Computed values

r2SCAN predicts that CoPd5Si2 (P-4, no. 81) has a magnetization M of 0.00 μB/atom. r2SCAN predicts that monoclinic Gd2MoO6 has a magnetization M of 0.00 μB/atom. In the lab, Fe3O4 (Fd-3m) shows a saturation moment per atom of 0.6 μB (spinel, from saturation magnetisation). r2SCAN predicts that magnetite (Fe3O4) (Fd-3m) has a magnetization M of 0.57 μB/atom. Experimentally, PuPt (Cmcm) has a saturation moment per atom of 0.1 μB (CrB type, approximate, magnetization). r2SCAN gives PuPt (Cmcm, no. 63) a magnetization M of 0.00 μB/atom. LDA predicts that YTiGe (I4/mmm) has a magnetization M of 0.00 μB/atom. r2SCAN gives Nb3Mo5 (P4/mmm, no. 123) a magnetization M of 0.00 μB/atom. r2SCAN+rVV10 gives Sc3BSe6 (C2/m, no. 12) a magnetization M of 0.00 μB/atom. r2SCAN predicts that Ba(O2)Cl (P-4m2, no. 115) (remark: the magnetic order is undecided) has a magnetization M of 0.25 μB/atom.